Computed values

Sr2LaNbO6 [#87]
functional: revTPSS
conventional cell volume: 308.8 Å³
number of atoms in the cell: 20